Calculated properties

[MACE-MPA-0+D3(BJ) (machine-learned potential)] Cu₂InScO₄ (P2/m, monoclinic): volume of the conventional unit cell (8 atoms) = 107.5 Å³
[MACE-MPA-0 (machine-learned potential)] Cu₅InTe (P4/mmm, tetragonal): volume of the conventional unit cell (Z = 1) = 114.1 Å³
[r2SCAN meta-GGA] NaCu₂(SO₄)₂(OH)·H₂O (Cm, monoclinic): unit cell volume = 357.5 Å³, number of formula units Z = 2, volume per atom = 9.930 Å³
[EAM (force field)] Cu (Fm-3m): volume of the unit cell = 47.24 Å³, number of atoms in the cell = 4, volume per atom = 11.81 Å³
[PET-OMAD-S (machine-learned potential)] AgGa₃As₂Te₂ (P4̄m2, tetragonal): unit cell volume = 209.7 Å³, number of atoms in the cell = 8, volume per atom = 26.21 Å³
[r2SCAN meta-GGA] In₄C (P1̄, triclinic): volume of the unit cell = 1951 Å³, number of formula units Z = 16
[r2SCAN+rVV10] Sr3PbSeS3 (P4/mmm): unit-cell volume (8 atoms) = 222.2 Å³, volume per atom = 27.77 Å³
[BLYP] RbHgTlCl₆ (P312, trigonal): unit-cell volume (Z = 1) = 330.0 Å³
[r2SCAN+rVV10] Si₂S (P2₁/m, monoclinic): volume of the conventional unit cell (Z = 2) = 126.8 Å³, volume per atom = 21.14 Å³
[DFT (PBEsol)] Zn₄SSeTe₂ (P4̄2m, tetragonal): cell volume = 193.8 Å³, number of formula units Z = 1
[PET-OMAD-S (machine-learned potential)] CuScS2 (I-42d): conventional cell volume (Z = 4) = 323.4 Å³
[DFT-LDA] BaAg₂Al₃ (P6/mmm, hexagonal): volume of the conventional unit cell = 122.5 Å³, number of formula units Z = 1
[DFT (PBE)] CaCdC₂O₆ (R3̄, rhombohedral): unit-cell volume (hexagonal axes) = 368.9 Å³, number of atoms in the cell = 30
[HSE06 hybrid DFT] Ga2B2AsBi3 (C2): unit cell volume = 373.1 Å³, number of formula units Z = 2, volume per atom = 23.32 Å³
[HSE06 hybrid DFT] Rh2ZnMg (P4/mmm): cell volume V = 56.14 Å³, number of atoms in the cell = 4
[r2SCAN meta-GGA] Pd₄Pt₂SnSi₂ (Pm, monoclinic): unit cell volume (Z = 1) = 137.6 Å³
[PET-OMat-S (machine-learned potential)] CuAl2-type CuIn₂: unit cell volume = 244.8 Å³, number of atoms in the cell = 12
[OFR2] V₂PdN (R3m, rhombohedral): volume of the conventional unit cell (hexagonal axes, 12 atoms) = 136.6 Å³
[HSE06 hybrid DFT] RbKCdO₂ (I4mm, tetragonal): cell volume (10 atoms) = 236.0 Å³
[r2SCAN+rVV10] Na₂S₃ (Cmc2₁, orthorhombic): volume of the unit cell (20 atoms) = 412.1 Å³
[PET-OMat-S (machine-learned potential)] CaPb₄S₅ (I4/m, tetragonal): volume of the unit cell = 528.7 Å³, number of atoms in the cell = 20
[r2SCAN meta-GGA] PrNiSn₂ (Cmcm, orthorhombic): unit cell volume = 368.6 Å³, number of atoms in the cell = 16, volume per atom = 23.04 Å³
[SCAN] Ga2NAs (P-4m2): unit cell volume (Z = 1) = 65.80 Å³
[DFT (PBEsol)] Co2OS (I-42d) (remark: not the ground state; doubtful): unit cell volume (16 atoms) = 190.0 Å³
[r2SCAN meta-GGA] BeCN₂ (Pnma, orthorhombic): volume of the unit cell = 151.2 Å³, number of formula units Z = 4
[r2SCAN meta-GGA] Ru₂NiSn₃ (Cmmm, orthorhombic): unit cell volume (Z = 2) = 224.5 Å³, volume per atom = 18.71 Å³
[r2SCAN meta-GGA] SrLaPd₄ (F4̄3m, cubic): unit cell volume = 481.4 Å³, number of atoms in the cell = 24
[LDA+U] NpO (Fm3̄m, cubic): unit cell volume (8 atoms) = 113.9 Å³
[vdW-DF2] LiSbO₂ (P2₁/m, monoclinic): unit cell volume (Z = 2) = 130.0 Å³
[r2SCAN meta-GGA] TiMoAl₆ (P4/mmm, tetragonal): conventional cell volume = 121.1 Å³, number of formula units Z = 1
[DFT (PBEsol)] InSbTe4 (C2/m): volume of the conventional unit cell (Z = 2) = 360.2 Å³
[DFT (PBEsol)] LiMgPt₂Sb₂ (P4̄m2, tetragonal): volume of the unit cell (6 atoms) = 119.4 Å³